Computed values

Crystal, Symmetry, Method, Energy offset between the first and second valence bands [eV]
C16H17NO2, P-1, r²SCAN+rVV10, 0.00